Calculations on Y₃Ir₂Au (P4/mmm) with DFT-r2SCAN yield a calculated band gap Eg of 0.00 eV.

Calculations on Sc₈As₃Te₄Se (R-3m) with DFT-r2SCAN yield an optical reflectivity R at 450 nm of 29 %, an optical reflectivity R at 550 nm of 30 %, an optical reflectivity R at 633 nm of 30 % and an optical reflectivity R at 650 nm of 30 %.

Calculations on NaZn(CO₃)(OH) (Pc) with DFT-r2SCAN yield a stiffness coefficient c44 of 26.6 GPa, a stiffness coefficient c55 of 12.2 GPa, a stiffness coefficient c66 of 17.8 GPa, a stiffness coefficient c15 of -1.2 GPa, a stiffness coefficient c25 of 0.8 GPa and a stiffness coefficient c35 of -0.8 GPa.

Calculations on a (010) film of In5Ge (about 8 Å thick, with Sn for the outermost In) with DFT (LDA) (remark: doubtful) yield a D(E) averaged from about 0.2 eV below to about 0.2 eV above EF of 0.532 states/eV per atom.

With PBE0, we obtain for Zn substituting for Ga complexed with Zn substituting for Ga in beta-Ga₂O₃ (C2/m) (remark: the host may rearrange around Zn_Ga–Zn_Ga(+1)) a (+1/0) CTL above the VBM of 1.38 eV.

Calculations on CdZn₃Se₃Te (R3m) with mBEEF yield a calculated band gap Eg of 1.15 eV.

With DFT-r2SCAN, we obtain for Mg2CuGa (Cmcm) an enthalpy of formation of -0.14 eV atom⁻¹.

With DFT-r2SCAN, we obtain for half-Heusler VRuSb a total magnetic moment per atom of 0.00 μB per atom.

With GW (G0W0 from LDA), we obtain for Na₃TeF (Pm-3m) (at 6 GPa) a calculated band gap Eg of 4.62 eV.

Calculations on C₁₀H₆S₂ (P-1) (at 1 GPa) with r²SCANh yield a calculated band gap Eg of 3.18 eV.

With r²SCAN+rVV10 with HSE06 band edges, we obtain for Mg substituting for Cu in CuScSb₂S₅ (Cmc2₁) a (+1/−1) CTL above the VBM of 1.44 eV and a (+1/−1) CTL below the CBM of 0.14 eV.

With r²SCAN+U and HSE06, we obtain for SrLaMnSnO6 (P1) (remark: signs depend on the cell's orientation) a piezoelectric modulus d11 of 2.1 pC/N, a piezoelectric modulus d12 of 0.3 pC/N, a piezoelectric modulus d13 of -1.4 pC/N, a piezoelectric modulus d14 of 1.4 pC/N, a piezoelectric modulus d15 of 0.0 pC/N and a piezoelectric modulus d16 of -0.8 pC/N.

Calculations on Cd₂SnO₄ (Pbam) (on the r2SCAN structure) with HISS yield a calculated direct band gap of 3.05 eV.

With r²SCAN+rVV10, we obtain for Cu₂SiSe₃(010) on top of NaMgF₃(001) an interfacial work of separation of 0.56 J/m^2, a minimum interfacial distance of 1.76 angstrom and a potential step due to the interface dipole of 1.62 eV.

Calculations on AgCuAuI₄ (C2) with DFT-HSE06 (remark: doubtful: it includes the strain energy of another functional's geometry) yield an E_mix (ref. AgCu₂I₄ and AgAu₂I₄, both I-4) of 0.391 meV per atom.

With r²SCAN with HSE06 band edges, we obtain for H substituting for O in sinoite (Si₂ON₂) (in the growth that favours it most) (remark: further charges may be stable) an E_f(q = 0, EF = E_VBM) of 3.19 eV and an E_f(q = -1, EF = E_VBM) of 6.80 eV.